{"formula": "CaMg2S3", "sg": "P-3m1", "xc": "r²SCAN+rVV10", "unit cell volume (Z = 1) [Å³]": 115.1}
{"formula": "Sr4N2ICl", "sg": "#166", "xc": "r²SCAN+rVV10", "unit cell volume (hexagonal axes) [Å³]": 590.4, "number of formula units Z": 3}
{"formula": "KAgBr4", "sg": "#15", "xc": "r²SCAN+rVV10", "unit cell volume (24 atoms) [Å³]": 737.3}
{"formula": "In3AlP3As", "sg": "R3m", "xc": "PET-MAD-S 1.6 (machine-learned potential)", "unit cell volume (hexagonal axes) [Å³]": 598.4, "number of formula units Z": 3}
{"formula": "AlF3", "sg": "#136", "xc": "r2SCAN meta-GGA", "unit cell volume [Å³]": 165.1, "number of formula units Z": 4}
{"formula": "Nb2MoPd", "sg": "P4/mmm", "xc": "HISS", "unit cell volume (Z = 1) [Å³]": 65.75, "volume per atom [Å³]": 16.44}
{"formula": "Ag2CuPS4", "sg": "#121", "xc": "DFT (PBEsol)", "unit cell volume [Å³]": 310.4, "number of formula units Z": 2}
{"formula": "TiAuZn2", "sg": "#216", "xc": "DFT-LDA", "unit cell volume (16 atoms) [Å³]": 233.1}
{"formula": "CsInO2", "sg": "#194", "xc": "MACE-MPA-0+D3(BJ) (machine-learned potential)", "unit cell volume [Å³]": 137.8, "number of formula units Z": 2, "volume per atom [Å³]": 17.23}
{"formula": "Sc2HfC2", "sg": "#71", "xc": "DFT (PBEsol)", "unit cell volume (10 atoms) [Å³]": 149.3, "volume per atom [Å³]": 14.93}
{"formula": "RbKBr2", "sg": "Fm-3m", "xc": "DFT (PBEsol)", "unit cell volume [Å³]": 515.3, "number of formula units Z": 4}
{"formula": "AuCuAl2Se4", "sg": "#82", "xc": "DFT (PBEsol)", "unit cell volume [Å³]": 360.0, "number of formula units Z": 2}
{"formula": "La3PtCu", "sg": "#12", "xc": "DFT (PBEsol)", "unit cell volume [Å³]": 533.8, "number of atoms in the cell": 20, "volume per atom [Å³]": 26.69}
{"formula": "antifluorite Na2O", "xc": "DFT (PBE)", "unit cell volume (Z = 4) [Å³]": 175.1, "volume per atom [Å³]": 14.59}
{"formula": "Rb2Ge2O3", "sg": "#199", "xc": "r2SCAN meta-GGA", "unit cell volume [Å³]": 569.0, "number of atoms in the cell": 28, "volume per atom [Å³]": 20.32}
{"formula": "CsCl-type AgLi", "sg": "#221", "xc": "rSCAN", "unit cell volume (Z = 1) [Å³]": 31.30, "volume per atom [Å³]": 15.65}